First-principles data

ScZrAl2 (space group Amm2) | r2SCAN | ρλ figure of merit along the worst transport axis 29.2 ×10⁻¹⁶ Ω m²
orthorhombic Ba$_{4}$BiOTe (space group Cmcm) | r2SCAN+rVV10 | ρλ figure of merit along the worst transport axis 76.9 ×10⁻¹⁶ Ω m²
monoclinic Au$_{8}$Sn$_{3}$Bi$_{3}$ (space group C2/m) | r2SCAN | ρλ figure of merit along the worst transport axis 34.8 ×10⁻¹⁶ Ω m²
tetragonal WFe$_{2}$Pt$_{3}$ (space group P4/mmm) | r2SCAN | ρλ figure of merit along the worst transport axis 58.0 ×10⁻¹⁶ Ω m²